| Compound | Space group | System | Method | Result |
|---|---|---|---|---|
| Mg15ZnO16 | P4/mmm | at 600 K | r2SCAN meta-GGA | median free path ℓ of the phonons that carry heat 29 nm; median group velocity of heat-carrying phonons 5.5 km s⁻¹; median relaxation time of heat-carrying phonons 4.4 ps |
| ordered MgS₀.₅Te₀.₅ | P3m1, trigonal | - | HSE06 hybrid DFT | mean atomic volume 27.8 Å³ per atom |
| HfTi₄Se₈ | R3̄m, rhombohedral | - | r2SCAN meta-GGA | asymptotic Curie temperature -81 K |
| C₁₂H₈Br₂CoN₄ | Pnnm, orthorhombic | - | r2SCAN+rVV10 | absolute value of the nuclear quadrupole coupling constant of bromine 118 MHz; highest-frequency Br NQR line 59.3 MHz |